{"formula": "Ge12La4Ni3", "sg": "Pmm2, No. 25", "xc": "r2SCAN", "unit cell volume [Å³]": 384.6, "number of formula units Z": 1, "volume per atom [Å³]": 20.24}
{"formula": "Br8Mn7O18Sb10", "sg": "P-1, No. 2", "xc": "r2SCAN+U+rVV10", "unit cell volume [Å³]": 831.6, "number of formula units Z": 1, "volume per atom [Å³]": 19.34}
{"formula": "Co4FeNi4", "sg": "I4/mmm, No. 139", "xc": "r2SCAN", "unit cell volume (Z = 2) [Å³]": 194.0}
{"formula": "double perovskite Ba2YSbO6", "sg": "Fm-3m", "xc": "HSE06", "unit cell volume (40 atoms) [Å³]": 595.6, "volume per atom [Å³]": 14.89}
{"formula": "Zn2AlNO2", "sg": "Cmc21", "xc": "SevenNet-l3i5 (machine-learned potential)", "unit cell volume [Å³]": 282.5, "number of formula units Z": 4}
{"formula": "AlBi2O6Ti", "sg": "R3, No. 146", "xc": "PBEsol", "unit cell volume (hexagonal axes, Z = 3) [Å³]": 348.1, "volume per atom [Å³]": 11.60}
{"formula": "MoO4Sn", "sg": "I41md, No. 109", "xc": "HSEsol", "unit cell volume [Å³]": 274.8, "number of atoms in the cell": 24}
{"formula": "Ag", "sg": "Fm-3m", "xc": "PBEsol", "unit cell volume [Å³]": 66.61, "number of atoms in the cell": 4}
{"formula": "Co4Si5V", "sg": "P3m1, No. 156", "xc": "MACE-MPA-0 (machine-learned potential)", "unit cell volume (10 atoms) [Å³]": 130.6}
{"formula": "Hg3STe3Zn", "sg": "Amm2, No. 38", "xc": "r2SCAN", "unit cell volume [Å³]": 499.1, "number of formula units Z": 2, "volume per atom [Å³]": 31.20}
{"formula": "ordered Sn0.5Ge0.5", "sg": "P63/mmc, No. 194", "xc": "GFN1-xTB (tight binding)", "unit cell volume (4 atoms) [Å³]": 85.56}
{"formula": "SSe2Y", "sg": "Cmcm, No. 63", "xc": "r2SCAN+rVV10", "unit cell volume (Z = 4) [Å³]": 350.1}
{"formula": "CoF7In", "sg": "Imm2, No. 44", "xc": "r2SCAN+U+rVV10", "unit cell volume (36 atoms) [Å³]": 594.4, "volume per atom [Å³]": 16.51}
{"formula": "Cu3Mg2O5", "sg": "Imm2, No. 44", "xc": "PBEsol", "unit cell volume (20 atoms) [Å³]": 228.0}
{"formula": "LiInF4", "sg": "R-3m", "xc": "PET-MAD-S 1.6+D3(BJ) (machine-learned potential)", "unit cell volume (hexagonal axes, Z = 3) [Å³]": 205.6}
{"formula": "GaSnZn5", "sg": "P4/mmm, No. 123", "xc": "AM05", "unit cell volume [Å³]": 122.7, "number of formula units Z": 1, "volume per atom [Å³]": 17.53}
{"formula": "GdPd", "sg": "Cmcm, No. 63", "xc": "HSEsol", "unit cell volume (8 atoms) [Å³]": 178.6}
{"formula": "Sr3Au4Sn4", "sg": "Immm", "xc": "r2SCAN", "unit cell volume (22 atoms) [Å³]": 589.8}
{"formula": "Al2CoCu", "sg": "Fm-3m, No. 225", "xc": "r2SCAN", "unit cell volume [Å³]": 192.8, "number of formula units Z": 4}
{"formula": "La2Pt", "sg": "Pnma, No. 62", "xc": "mBEEF", "unit cell volume (Z = 4) [Å³]": 336.8}
{"formula": "GaPbRh2Y", "sg": "P4/nmm, No. 129", "xc": "r2SCAN", "unit cell volume [Å³]": 199.7, "number of formula units Z": 2, "volume per atom [Å³]": 19.97}
{"formula": "O2Ti", "sg": "P3221, No. 154", "xc": "r2SCAN", "unit cell volume (Z = 3) [Å³]": 178.1}
{"formula": "In2Mg3Se6", "sg": "R3, No. 146", "xc": "r2SCANh", "unit cell volume (hexagonal axes) [Å³]": 928.9, "number of formula units Z": 3}
{"formula": "delafossite CuGaO2", "xc": "r2SCAN+rVV10", "unit cell volume (hexagonal axes, Z = 3) [Å³]": 130.1, "volume per atom [Å³]": 10.84}
{"formula": "As2Ga2In3Sb3", "sg": "C2, No. 5", "xc": "N12", "unit cell volume (20 atoms) [Å³]": 590.4}
{"formula": "Hf2SiN4", "sg": "Pm", "xc": "PET-OMAD-S (machine-learned potential)", "unit cell volume [Å³]": 199.6, "number of formula units Z": 2}
{"formula": "ordered Sn0.5Ge0.5Te", "sg": "Pm, No. 6", "xc": "HSE06", "unit cell volume [Å³]": 122.4, "number of atoms in the cell": 4}
{"formula": "BNOSr", "sg": "P-1, No. 2", "xc": "HSE06", "unit cell volume (24 atoms) [Å³]": 307.9}
{"formula": "BaNi2Si2Sr", "sg": "Imma, No. 74", "xc": "AM05", "unit cell volume (24 atoms) [Å³]": 581.5}
{"formula": "Ba2SiS4", "sg": "Ama2", "xc": "r2SCAN", "unit cell volume [Å³]": 801.5, "number of atoms in the cell": 28}
{"formula": "Ga2NiPdSr", "sg": "I-4m2, No. 119", "xc": "r2SCAN", "unit cell volume [Å³]": 192.1, "number of formula units Z": 2}
{"formula": "NbSi4Ti", "sg": "F222, No. 22", "xc": "PET-MAD-S 1.6 (machine-learned potential)", "unit cell volume [Å³]": 341.0, "number of formula units Z": 4, "volume per atom [Å³]": 14.21}